Computed values

formula  space group  functional  result
MgZrTiO₅ (magnesium zirconium titanium oxide)  Cmc2₁  PBEsol  εs 21.5
PtInSi  P4/nmm  LDA (VWN)  computed band gap 0.00 eV